According to r²SCAN+rVV10, a neutral missing Cd atom in CdMgTe₂ (space group R3m, No. 160) (Cd-rich) has a total magnetic moment change ΔM of 0.0 Bohr magnetons.
At the r²SCAN+U level, a neutral Ni vacancy in CaNi2O4 (space group P2/c) (site 4g at 0.24 0.5 0.99, Ni-rich) shows a total magnetic moment change ΔM of 0.0 Bohr magnetons.
At the r²SCAN+rVV10 level, a neutral missing Te atom in Ge₈Te₇Se (space group R3m, No. 160) (Te-rich growth, Wyckoff site 9b at x = 0.17, y = 0.83, z = 0.6) shows a total magnetic moment change ΔM of 0.0 Bohr magnetons.
According to r²SCAN+U, a neutral missing Ba atom in VBaO₃ (space group P1, No. 1) (Wyckoff 1a, (x, y, z) = (0.33, 0.33, 0.79), Ba-rich chemical potentials) has a total magnetic moment change ΔM of 0.0 Bohr magnetons.
According to r²SCAN+rVV10, a neutral S vacancy in SrBiS2F (space group P4/nmm) (site 2c at 0.25 0.25 0.39, S-rich) has a total magnetic moment change ΔM of 0.0 Bohr magnetons.
At the r²SCAN level, a neutral missing C atom in ZnC₄O₄·2H₂O (space group C2/c, No. 15) (at (0.04, 0.37, 0.34), Wyckoff 8f, μ_C at the C-rich limit) shows a total magnetic moment change ΔM of 0.0 Bohr magnetons.
At the r²SCAN+U+rVV10 level, a neutral H vacancy in MnCl2·H2O (space group Pnma) (site 4c at 0.45 0.25 0.15, H-rich) shows a total magnetic moment change ΔM of 1 Bohr magnetons.
At the r²SCAN level, a neutral missing Ge atom in orthorhombic CaGe₂O₅ (4h position, fractional coordinates 0.11, 0.65, 0.5, under germanium-rich conditions) shows a total magnetic moment change ΔM of 0.0 Bohr magnetons.